Computed values

According to r²SCAN, Sr on La's site next to Sr on La's site in hexagonal La2O3 in P-3m1 (remark: the host may rearrange around Sr_La–Sr_La(0)) has a metastable transition level above valence band (0/-1) of 0.66 eV.
At the PET-MAD-S 1.6 (machine-learned potential) level, Ca2RuIrGaSi in Pmm2, orthorhombic (+4.5% shear deformation between [010] and [100]) shows a lowest optical phonon at the zone centre (negative if imaginary) of 123.4 cm⁻¹.
At the r2SCAN with spin–orbit coupling level, holes in the valence band of TlSmS2 in R-3m, rhombohedral shows a Seebeck coefficient at 600 K (doping 1e+18 per cm³) of 461 μV/K, a Seebeck coefficient at 600 K (doping 1e+19 per cm³) of 267 μV/K and a Seebeck coefficient at 600 K (doping 1e+20 per cm³) of 106 μV/K.
According to PET-OMAD-S (machine-learned potential), ZrGe (zirconium monogermanide) in Cmcm, orthorhombic (under biaxial strain of +3% in the (001) plane, other dimensions fixed) (remark: without LO-TO splitting) has a highest zone-center phonon frequency of 229 cm-1.
At the r²SCAN level, SrRh2InSn in P4/nmm shows a field gradient Vzz (Sr) of 1.74 ×10²¹ V/m², a field gradient's asymmetry (Sr) of 0.00, a quadrupole coupling size (Sr) of 12.8 MHz, a highest NQR line (Sr) of 2.14 MHz, a field gradient Vzz (In) of -0.74 ×10²¹ V/m² and a field gradient's asymmetry (In) of 0.01.
At the HSE level, OsO3F2 (osmium trioxide difluoride) in P2_1/c, monoclinic shows a calculated band gap of 3.78 eV.
According to r²SCAN, a He interstitial defect (He_i) in skutterudite nickel triphosphide has a binding energy of one added He atom of -0.16 eV, a volume that one added He atom takes up of 0.8 Å³ and a change of the cell's net moment with one He atom added of 0.00 μB.
According to r²SCAN, BaSrAg2S2Se in Cm, monoclinic (P = 3 GPa) has a static dielectric constant of 11.5.
At the r²SCAN level, La6NiRuIn2 in R-3, rhombohedral shows a volume of 31.8 Å³/atom.
According to r²SCAN, ordered La2In0.5Ga0.5 in C2/m, monoclinic has an elastic constant (C46) of -0.1 GPa.
At the HSE level, Ge on Al's site next to Sc on Al's site in wurtzite AlN in P63mc shows a binding energy (positive if they attract) (Fermi level at the valence band's top) of 0.01 eV, a binding energy (positive if they attract) (Fermi level at mid-gap) of 0.01 eV and a binding energy (positive if they attract) (between neutral defects) of 0.37 eV.
According to r²SCAN, LaAu2Al4 in Pnma, orthorhombic has a mean Bader basin volume (La) of 21.4 Å³, a mean Bader basin volume (Au) of 34.4 Å³ and a mean Bader basin volume (Al) of 10.8 Å³.
At the r2SCAN+rVV10 with HSE06 band edges level, Fm-3m SrO(100) on P-3m1 La2O3(01-11) shows a valence offset (film less substrate) of 0.280 eV and a conduction offset (film less substrate) of -0.219 eV.
At the r2SCAN+U level, BiMnO4 in I4_1/a, tetragonal shows a calculated least direct gap of 1.25 eV and a calculated band gap with spin-orbit coupling of 1.07 eV.
At the DD-RSH-CAM level, an O substitutional on N (O_N) in Ca(N3)2 (calcium azide) in Fddd, orthorhombic (32h site at (0.03, 0.31, 1.0)) shows a transition level above valence band (+1/0) of 2.82 eV, a transition level below conduction band (+1/0) of 3.73 eV, a transition level above valence band (0/-1) of 4.07 eV, a transition level below conduction band (0/-1) of 2.48 eV, a transition level above valence band (-1/-2) of 6.18 eV and a transition level below conduction band (-1/-2) of 0.36 eV.
According to r²SCAN, Sc2FeSi2 in C2/m, monoclinic has a states at the Fermi level per eV per atom of its element (Sc 3d) of 0.51, a states at the Fermi level per eV per atom of its element (Fe 3d) of 0.55 and a states at the Fermi level per eV per atom of its element (Si 3p) of 0.11.